Computed values

With PBEsol+DMFT, we obtain for the rhombohedral Mo6Nb (0001) surface (R-3m) (thickness t = 12.7 Å) an electronic heat capacity coefficient γ of 21.896 mJ/(mol K²).